| crystal | symmetry | system | method | remark | result |
|---|---|---|---|---|---|
| V2TiMoSi4 | Pmm2, No. 25 | - | PBEsol | - | density of states within about 0.2 eV of the Fermi energy 0.646 states/eV per atom; VRH shear modulus G 41.36 GPa; Hill-averaged Young's modulus 115.2 GPa; polycrystalline Poisson's ratio ν (Hill average) 0.393; longitudinal acoustic velocity (polycrystalline average) 6.558 km/s; polycrystalline transverse sound velocity 2.758 km/s |
| filled skutterudite CeFe4P12 | - | V_Ce, under the most favorable growth conditions for the defect | r2SCAN with HSE06 band edges | further charges may be stable | E_f(q = -4, EF = E_VBM) 3.36 eV |
| InSe(0001) [P63/mmc]/AlAs(111)A heterostructure | - | - | r2SCAN+rVV10 with HSE06 band edges | - | valence band lineup (InSe measured from AlAs) -1.10 eV; conduction band lineup (InSe measured from AlAs) -1.96 eV |
| Zr2CrFe3 | P63/mmc, No. 194 | - | r2SCAN | - | volume-specific absorption cross-section σ_abs/V of a small sphere in H₂O (400–700 nm) 12 μm²/μm³; volume-specific absorption cross-section σ_abs/V of a small sphere in H₂O (700–1350 nm) 3.5 μm²/μm³ |
| Sn3Se2S2 | C2/m, No. 12 | free holes | r2SCAN with spin–orbit coupling | The undoped crystal's own electrons and holes change the coefficient by 10 μV/K or more up to 10¹⁸ per cm³ at 600 K and up to 10¹⁹ at 900 K, and the second set's often at heavier doping and lower temperature too. Those values, of which some even have their sign reversed, hang on the gap, and on giving electrons and holes the same relaxation time. r2SCAN usually makes a gap too narrow. HSE06 gives these bands a gap of 0.94 eV | Seebeck coefficient S at T = 600 K and doping concentration 1e+18 cm⁻³ 505 μV/K; Seebeck coefficient S at T = 600 K and doping concentration 1e+19 cm⁻³ 418 μV/K; Seebeck coefficient S at T = 600 K and doping concentration 1e+20 cm⁻³ 224 μV/K; Seebeck coefficient S at T = 600 K and doping concentration 1e+21 cm⁻³ 70 μV/K |
| Hf6InN | R-3, No. 148 | - | r2SCAN | - | bulk modulus K 131 GPa |
| Ba2SrO3 | Fddd | holes | HSE06 with spin–orbit coupling | - | maximum power factor per unit relaxation time (PF/τ) at room temperature 42 ×10¹⁰ W/(m K² s); maximum power factor per unit relaxation time (PF/τ) at 600 K 58 ×10¹⁰ W/(m K² s); maximum power factor per unit relaxation time (PF/τ) at 900 K 65 ×10¹⁰ W/(m K² s) |
| Mn(BF4)2 | Pnma | - | r2SCAN+U | - | density 3.01 g cm⁻³; ΔE vs. competing phases -44 meV atom⁻¹ |